{"formula": "hexagonal Ni₁₉Lu₅B₆", "sg": "P6/mmm", "xc": "r²SCAN", "interband ε2 (0.5 eV)": 85, "interband ε2 (0.75 eV)": 57, "interband ε2 (1 eV)": 46, "interband ε2 (1.25 eV)": 32, "interband ε2 (1.5 eV)": 26, "interband ε2 (2 eV)": 21}
{"formula": "triclinic Zn₆Pd₃Mg₂", "sg": "P1̄", "xc": "r²SCAN", "interband ε2 (0.5 eV)": 82, "interband ε2 (0.75 eV)": 48, "interband ε2 (1 eV)": 34, "interband ε2 (1.25 eV)": 27, "interband ε2 (1.5 eV)": 21, "interband ε2 (2 eV)": 14}